Compound  Symmetry  Method  Result
SrMgPd2Ga  I-4m2  GGA-PBEsol  conventional cell volume (10 atoms) 204.2 Å³
CaBeAs2  Imm2  r²SCAN  conventional cell volume 306.7 Å³; number of formula units Z 4
Hf3ZrO8  P2/m  GGA-PBEsol  conventional cell volume (12 atoms) 149.2 Å³
Ni<sub>3</sub>YZn<sub>2</sub>  P6/mmm, No. 191  HSE  conventional cell volume 87.98 Å³; number of formula units Z 1
CaGe<sub>2</sub>IrMn  I-4m2, No. 119  BEEF-vdW  conventional cell volume (Z = 2) 181.8 Å³; volume per atom 18.18 Å³
BrCs<sub>3</sub>S<sub>4</sub>SiSr  P2<sub>1</sub>/c, No. 14  r²SCAN  conventional cell volume 1366 Å³; number of atoms in the cell 40
Cs2InBiBr6  Fm-3m  PET-OMat-S (machine-learned potential)  conventional cell volume (Z = 4) 1728 Å³
GeIn<sub>2</sub>S  Pmm2, No. 25  GGA-PBEsol  conventional cell volume 109.7 Å³; number of atoms in the cell 4
AsBiLu<sub>2</sub>  R-3m, No. 166  r²SCAN  conventional cell volume (hexagonal axes, Z = 3) 313.0 Å³
CdGePAs  R3m  SevenNet-l3i5 (machine-learned potential)  conventional cell volume (hexagonal axes) 304.2 Å³; number of atoms in the cell 12
AlRh<sub>5</sub>  Cmmm, No. 65  r²SCAN  conventional cell volume 164.4 Å³; number of formula units Z 2
H<sub>6</sub>KPd<sub>2</sub>Yb  Fm-3m, No. 225  r²SCAN  conventional cell volume (Z = 4) 413.2 Å³
MgZn2-type Os<sub>2</sub>Tm  -  r²SCAN  conventional cell volume 208.9 Å³; number of atoms in the cell 12; volume per atom 17.41 Å³
ε-tantalum mononitride  P-62m, No. 189  r²SCAN  conventional cell volume 68.15 Å³; number of formula units Z 3
SrCaTe4  P4/nbm  GGA-PBEsol  conventional cell volume (12 atoms) 380.6 Å³
MoPt  Pmma  revPBE+D3  conventional cell volume 58.76 Å³; number of atoms in the cell 4; volume per atom 14.69 Å³
As<sub>5</sub>Mg<sub>6</sub>Se<sub>5</sub>Zr<sub>4</sub>  P-3m1, No. 164  LDA  conventional cell volume (20 atoms) 391.6 Å³
AuCu<sub>3</sub>Li<sub>2</sub>  P4/mmm, No. 123  GGA-PBEsol  conventional cell volume (6 atoms) 77.71 Å³; volume per atom 12.95 Å³
Ca<sub>2</sub>LaNbO<sub>6</sub>  C2/m, No. 12  r²SCAN  conventional cell volume (Z = 2) 286.2 Å³; volume per atom 14.31 Å³
Li<sub>9</sub>N<sub>2</sub>P  R-3m, No. 166  PET-OMAD-S+D3(BJ) (machine-learned potential)  conventional cell volume (hexagonal axes, Z = 3) 457.1 Å³; volume per atom 12.70 Å³
ordered Sr<sub>0.5</sub>Ca<sub>1.5</sub>IrAgN  Pmma, No. 51  PET-MAD-S 1.6 (machine-learned potential)  conventional cell volume (20 atoms) 409.7 Å³
La<sub>6</sub>P<sub>5</sub>S  C2/m, No. 12  GGA-PBEsol  conventional cell volume (Z = 2) 632.6 Å³
MgO  Fm-3m  PBE+D3(BJ)  conventional cell volume 74.49 Å³; number of formula units Z 4
Rb2HfTaON3  Pbca  r²SCAN  conventional cell volume (64 atoms) 1274 Å³; volume per atom 19.91 Å³
Hg<sub>4</sub>Sb  R-3m, No. 166  GGA-PBE  conventional cell volume (hexagonal axes, Z = 3) 406.7 Å³
AlPSSe<sub>3</sub>  P1, No. 1  PBEsol+D3  conventional cell volume (Z = 1) 142.7 Å³; volume per atom 23.78 Å³
MgAl2  I41/amd  r²SCAN  conventional cell volume (Z = 8) 428.2 Å³
AsCuSiZr  P4/nmm, No. 129  r²SCAN  conventional cell volume 129.1 Å³; number of atoms in the cell 8
CoMo<sub>3</sub>Pt<sub>4</sub>  Cmm2, No. 35  vdW-DF  conventional cell volume (16 atoms) 250.0 Å³
CLa<sub>2</sub>Ni  Cmcm, No. 63  LDA  conventional cell volume (16 atoms) 321.0 Å³
CrMgO<sub>6</sub>Sr<sub>2</sub>  I4/m, No. 87  r²SCAN  conventional cell volume 229.6 Å³; number of formula units Z 2
TaV<sub>7</sub>  I4/mmm, No. 139  HSE  conventional cell volume 219.4 Å³; number of atoms in the cell 16